DFT (r2SCAN) predicts that ZnAuLaSr (F-43m, no. 216) has an energy above hull (E$_{hull}$) of 81 meV atom⁻¹, an atomisation energy per atom of 3.17 eV atom⁻¹, a DOS(E$_{F}$) of 0.67 per eV per atom, a bare electronic specific heat coefficient γ of 6.36 mJ/(mol K²), a crystal density of 7.47 g/cm^3 and a spin-orbit-corrected formation energy per atom of -0.524 eV atom⁻¹. DFT (r2SCAN) gives Ti2VSb (P42/mmc) an energy above hull (E$_{hull}$) of 34 meV atom⁻¹, an atomisation energy per atom of 4.53 eV atom⁻¹, a DOS(E$_{F}$) of 1.07 per eV per atom, a bare electronic specific heat coefficient γ of 10.12 mJ/(mol K²), a crystal density of 6.57 g/cm^3 and a spin-orbit-corrected formation energy per atom of -0.378 eV atom⁻¹. DFT (r2SCAN) predicts that InZn$_{2}$Ag$_{7}$Sb$_{2}$ (Cmmm, no. 65) has an energy above hull (E$_{hull}$) of 119 meV atom⁻¹, an atomisation energy per atom of 2.49 eV atom⁻¹, a DOS(E$_{F}$) of 0.26 per eV per atom, a bare electronic specific heat coefficient γ of 7.4 mJ/(mol K²), a crystal density of 8.97 g/cm^3 and a spin-orbit-corrected formation energy per atom of 0.052 eV atom⁻¹. DFT (r2SCAN) gives Ni$_{2}$Ti$_{3}$Si$_{4}$ (C2/m, no. 12) an energy above hull (E$_{hull}$) of 59 meV atom⁻¹, an atomisation energy per atom of 5.38 eV atom⁻¹, a DOS(E$_{F}$) of 0.44 per eV per atom, a bare electronic specific heat coefficient γ of 9.27 mJ/(mol K²) and a crystal density of 5.09 g/cm^3.